Simulation summary

At the r2SCAN + spin-orbit coupling level, p-type conduction in Ba2Sb2Zn in Ibam (remark: The undoped crystal's own electrons and holes change the coefficient by 10 μV/K or more up to 10¹⁹ per cm³ at 600 K and up to 10¹⁹ at 900 K, and the second set's often at heavier doping and lower temperature too. Those values hang on the gap, and on giving electrons and holes the same relaxation time. r2SCAN usually makes a gap too narrow. HSE06 gives these bands a gap of 0.58 eV) shows an absolute Seebeck coefficient S(T = 600 K) at doping level N = 1e+18 cm⁻³ of 219 μV/K, an absolute Seebeck coefficient S(T = 600 K) at doping level N = 1e+19 cm⁻³ of 356 μV/K, an absolute Seebeck coefficient S(T = 600 K) at doping level N = 1e+20 cm⁻³ of 192 μV/K and an absolute Seebeck coefficient S(T = 600 K) at doping level N = 1e+21 cm⁻³ of 74 μV/K.
According to r²SCAN, As4Au3PdSr2 in P-4m2 has a main component Vzz of the EFG tensor at Sr of -0.48 ×10²¹ V/m², a (Vxx − Vyy)/Vzz at the Sr site of 0.31, a Sr quadrupolar coupling magnitude of 3.55 MHz and a maximum strontium nuclear quadrupole resonance (NQR) frequency of 0.588 MHz.
At the r²SCAN level, AlCa2Rh5Si2 in P4/mbm shows a bulk modulus K of 147 GPa.
At the PET-MAD-S 1.6 (machine-learned potential) level, zinc-blende cadmium selenide in F-43m ((110) biaxial strain, ε = -1%) shows a strain energy of 1.387 meV atom⁻¹ and a half-trace of the in-plane stress tensor (compression negative) of -0.754 GPa.
At the r2SCAN+U level, AcAlNpO6 in P312 shows a shortest Al–O bond length of 1.93 angstrom, a shortest Np–O bond length of 2.06 angstrom and a shortest Ac–O bond length of 2.54 angstrom.
At the r²SCAN level, Sr7NbSi2N9 in P21/m shows a r²SCAN bandgap excluding SOC of 2.02 eV.
At the r2SCAN+rVV10 level, Ge0.12As0.17Sb0.27Se0.44 glass (remark: a learned potential made the glass) shows a density of 5.00 g cm⁻³.
According to r2SCAN+U, brannerite-type MnV2O6 in C2/m has a magnetization of 0.57 T.
According to r2SCAN+rVV10, ClSbTe in P3m1 has an in-plane (ab) electron effective mass of 0.15 m_e and an electron effective mass along c of 0.69 m_e.
According to HSE06 + spin-orbit coupling, electrons as charge carriers in Cd2MgO3 in Cmc21 has an absolute Seebeck coefficient S(T = 600 K) at doping level N = 1e+18 cm⁻³ of -418 μV/K, an absolute Seebeck coefficient S(T = 600 K) at doping level N = 1e+19 cm⁻³ of -227 μV/K and an absolute Seebeck coefficient S(T = 600 K) at doping level N = 1e+20 cm⁻³ of -79 μV/K.
At the HSE06+BSE level, beryllium hydride in I-42d shows an exciton binding energy (lowest direct state) of 0.938 eV, an excitation energy of the lowest-lying bright excitonic state of 6.092 eV and a RI at 589 nm (incl. excitons) of 1.980. Experiment gives BeH2 (phase not stated) a refractive index of 1.648 (at 589 nm).
According to PBEsol, with HSE06's band energies, hexagonal gallium(II) sulfide has a p-type weighted mobility μp(md*/m0)^(3/2) of 73 cm2/V·s and a basal-plane hole mobility (tetragonal, trigonal or hexagonal crystal) of 21 cm2/V·s.